DFT results

Task: estimate the DFT-PBE result for PdPtSi (space group P-62m, #189).
Answer: volume of the conventional unit cell (Z = 3) 132.4 Å³

Q: What does r²SCAN+U+rVV10 give for α-VTeO4 (space group P2_1/c, #14)?
A: The unit cell volume is 310.3 Å³ and the number of formula units Z is 4.

Task: estimate the DFT-r2SCAN result for In9Ag3SrBa2 (space group Fmm2, #42).
Answer: unit cell volume (60 atoms) 1664 Å³

Q: What does DFT-PBEsol give for hcp Ni (space group P63/mmc)?
A: The volume of the unit cell (2 atoms) is 20.80 Å³ and the volume per atom is 10.40 Å³.

Task: estimate the DFT-PBE result for Ga3In2As5 (space group R3m, #160).
Answer: cell volume (hexagonal axes, 30 atoms) 783.5 Å³

Q: What does GFN1-xTB (tight binding) give for Si2CGe (space group P3m1, #156)?
A: The unit cell volume (12 atoms) is 198.6 Å³.

Q: What does DFT-r2SCAN give for YCu (space group Pm-3m)?
A: The conventional cell volume is 41.54 Å³, the number of formula units Z is 1 and the volume per atom is 20.77 Å³.

Task: estimate the DFT-r2SCAN result for ZnHg4S5 (space group I-4m2, #119).
Answer: unit-cell volume (20 atoms) 492.1 Å³ and volume per atom 24.61 Å³

Task: estimate the DFT-r2SCAN result for Ca4MgS5 (space group I4/m).
Answer: volume of the unit cell (20 atoms) 439.8 Å³

Q: What does MACE-MPA-0 (machine-learned potential) give for YGa2Cu3O6 (space group C2/m)?
A: The unit cell volume is 307.0 Å³ and the number of atoms in the cell is 24.

Task: estimate the DFT (LDA) result for GaInAs2 (space group P3m1, #156).
Answer: unit cell volume 99.06 Å³ and number of formula units Z 1

Task: estimate the r²SCAN+rVV10 result for SnCd2Se4 (space group I-4, #82).
Answer: unit cell volume (Z = 2) 394.5 Å³

Task: estimate the DFT-PBEsol result for cobalt disilicide (CoSi2) (space group Cmce, #64).
Answer: unit cell volume (24 atoms) 292.3 Å³

Task: estimate the DFT-PBEsol result for AlGa3As3Sb (space group Pmm2).
Answer: unit cell volume 193.0 Å³ and number of formula units Z 1

Task: estimate the DFT (LDA) result for Pb2AsI (space group Amm2).
Answer: cell volume V (Z = 2) 243.9 Å³

Q: What does DFT-r2SCAN give for V10Sn3Si3 (space group P-62m)?
A: The cell volume V is 239.2 Å³ and the number of formula units Z is 1.

Q: What does PET-MAD-S 1.6 (machine-learned potential) give for TiZnBr6 (space group Fm-3m, #225)?
A: The cell volume V is 1062 Å³, the number of atoms in the cell is 32 and the volume per atom is 33.20 Å³.

Q: What does r²SCAN+rVV10 give for ScPtTe (space group P4/nmm, #129)?
A: The conventional cell volume is 128.5 Å³ and the number of formula units Z is 2.

Task: estimate the DFT-PBEsol result for delafossite YCuO2 (space group R-3m, #166).
Answer: volume of the unit cell (hexagonal axes, Z = 3) 180.8 Å³

Task: estimate the PET-MAD-S 1.6 (machine-learned potential) result for Mg2PbS2Se (space group P3m1, #156).
Answer: unit-cell volume 166.2 Å³ and number of formula units Z 1

Q: What does DFT-r2SCAN give for Ca3AuGe3 (space group C2/m)?
A: The conventional cell volume is 650.2 Å³ and the number of formula units Z is 4.

Task: estimate the DFT-PBEsol result for zincblende SiGe.
Answer: conventional cell volume 169.8 Å³ and number of formula units Z 4

Task: estimate the r²SCAN+SOC result for lead telluride (PbTe) (space group Pm-3m, #221).
Answer: unit cell volume (2 atoms) 63.07 Å³ and volume per atom 31.53 Å³

Q: What does DFT-r2SCAN give for PbCoRuO6 (space group P312, #149)?
A: The unit cell volume is 107.9 Å³, the number of formula units Z is 1 and the volume per atom is 11.99 Å³.

Q: What does vdW-DF3-opt1 give for Rb2TeBr3Cl3 (space group Cm, #8)?
A: The unit cell volume (18 atoms) is 559.4 Å³.

Task: estimate the HSE06+D3 result for AlLuTeS2 (space group R-3m, #166).
Answer: unit cell volume (hexagonal axes) 765.3 Å³ and number of formula units Z 6

Q: What does DFT-PBE give for Nb3HfO8 (space group Immm, #71)?
A: The cell volume V (Z = 2) is 292.5 Å³.

Task: estimate the r²SCAN+rVV10 result for TiMoSe2S2 (space group P3m1).
Answer: unit cell volume (Z = 1) 121.1 Å³

Q: What does PET-OMat-S (machine-learned potential) give for Ir3MoTi4 (space group I4/mmm, #139)?
A: The unit cell volume is 242.4 Å³ and the number of atoms in the cell is 16.

Task: estimate the DFT-r2SCAN result for HgMgCa4As4 (space group P2_1, #4).
Answer: cell volume 507.4 Å³ and number of formula units Z 2

Q: What does r²SCANh+SOC give for Cu2Sc2STe3 (space group C2)?
A: The cell volume V is 375.0 Å³, the number of formula units Z is 2 and the volume per atom is 23.43 Å³.

Q: What does DFT-r2SCAN give for Au5Pt2Pd5 (space group C2/m, #12)?
A: The volume of the unit cell is 384.2 Å³ and the number of atoms in the cell is 24.